formula, space group, theory, remark, result
D023 hafnium trialuminide, I4/mmm, r2SCAN + spin-orbit coupling, "The undoped crystal's own electrons and holes change the coefficient by 10 μV/K or more up to 10²¹ per cm³ at 300 K, up to 10²¹ at 600 K and up to 10²¹ at 900 K, and the second set's often at heavier doping and lower temperature too. Those values, of which some even have their sign reversed, hang on the overlap, and on giving electrons and holes the same relaxation time", intrinsic thermopower at 300 K with a scattering rate proportional to the density of states 9 uV/K; intrinsic thermopower at 600 K with a scattering rate proportional to the density of states 12 uV/K; intrinsic thermopower at 900 K with a scattering rate proportional to the density of states 14 uV/K
Rb2HgSnTe4, I-42m, HSE06 + spin-orbit coupling, -, intrinsic thermopower at 600 K with a scattering rate proportional to the density of states -836 uV/K; intrinsic thermopower at 900 K with a scattering rate proportional to the density of states -568 uV/K
BaSr2Te3, P-3m1, r2SCAN + spin-orbit coupling, -, intrinsic thermopower at 900 K with a scattering rate proportional to the density of states -270 uV/K
Cu2TeSe3, Cc, r2SCAN + spin-orbit coupling, "The undoped crystal's own electrons and holes change the coefficient by 10 μV/K or more up to 10¹⁹ per cm³ at 600 K and up to 10²⁰ at 900 K, and the second set's often at heavier doping and lower temperature too. Those values hang on the gap, and on giving electrons and holes the same relaxation time. r2SCAN usually makes a gap too narrow. HSE06 gives these bands a gap of 0.97 eV", intrinsic thermopower at 300 K with a scattering rate proportional to the density of states -594 uV/K; intrinsic thermopower at 600 K with a scattering rate proportional to the density of states -307 uV/K; intrinsic thermopower at 900 K with a scattering rate proportional to the density of states -185 uV/K